crystal & symmetry & method & shear modulus [GPa] & Young's modulus [GPa] & Poisson ratio & density [g/cm³] & hydrostatic bulk modulus [GPa] & universal anisotropy index \\
\hline
Zn2Ir4HfMg & P4/mmm, no. 123 & r2SCAN meta-GGA & 91.8 & 240 & 0.31 & 15.5 & 210 & 0.43 \\